First-principles data

According to BEEF-vdW, Cu1 Pt1 Zr4 [I422] has a cell volume V (12 atoms) of 239.5 Å³.

At the r2SCAN level, KLuS2 (potassium lutetium sulfide) [P6_3/mmc] shows a cell volume V (Z = 2) of 198.1 Å³.

According to EAM (force field), Co2PtAl [Pmmm] has a cell volume V of 52.66 Å³ and a number of atoms in the cell of 4.

According to r²SCAN+rVV10, V1 Zn1 Zr1 [I4/mmm] has a cell volume V (Z = 4) of 207.8 Å³ and a volume per atom of 17.32 Å³.

At the r2SCAN level, Ir5 Ti6 W1 [Cmmm] shows a cell volume V (24 atoms) of 358.7 Å³.

At the r²SCAN+D3(BJ) level, Co3 O8 Rh1 [R-3m] (remark: doubtful) shows a cell volume V (hexagonal axes, Z = 3) of 367.9 Å³.

According to r²SCAN+rVV10, Cu3 Ge5 P6 [I-43m] has a cell volume V (56 atoms) of 983.9 Å³.

At the PBEsol level, Hf1 O6 Pb2 Ti1 [P4/mmm] shows a cell volume V of 130.5 Å³ and a number of formula units Z of 1.

At the r2SCAN level, K2WCl6 (potassium hexachlorotungstate(IV)) [Fm-3m] shows a cell volume V (36 atoms) of 933.5 Å³.

At the PBEsol level, Te (tellurium) [Pm-3m] shows a cell volume V of 31.25 Å³, a number of atoms in the cell of 1 and a volume per atom of 31.25 Å³.

At the PET-OMAD-S (machine-learned potential) level, Ag3 Au5 Sn1 [Imm2] shows a cell volume V of 314.4 Å³ and a number of atoms in the cell of 18.

According to HSEsol, Ge3 In1 Ir4 Sr2 [P-4m2] has a cell volume V of 189.0 Å³ and a number of formula units Z of 1.

According to r²SCAN+rVV10, Ca1 Cl6 Cu1 Tl2 [P4/mmm] has a cell volume V of 261.3 Å³, a number of atoms in the cell of 10 and a volume per atom of 26.13 Å³.

At the PBEsol level, Ag3 Al4 Ir6 Rh3 [Cm] shows a cell volume V (Z = 2) of 459.3 Å³.

At the SCAN+rVV10 level, Ti3Fe [Immm] shows a cell volume V of 117.4 Å³ and a number of formula units Z of 2.

At the WC level, Ag1 Li2 Sb1 [Cmcm] shows a cell volume V (Z = 4) of 321.0 Å³.